DFT results

| compound | symmetry | theory | result |
|---|---|---|---|
| rubidium lithium protactinium sulfide (RbLiPaS3) | P2_1/m, No. 11 | r²SCAN+rVV10 | ΔE_hull 30 meV/atom; E_coh per atom 4.84 eV atom⁻¹; volumetric mass density 4.29 g/cm³; spin-orbit-corrected formation energy per atom -1.748 eV atom⁻¹ |
| copper tin fluoride (Cu2SnF8) | C2/m, No. 12 | r²SCAN+U | minimum copper–fluorine bond distance d_min 1.85 Å; minimum tin–fluorine bond distance d_min 1.97 Å |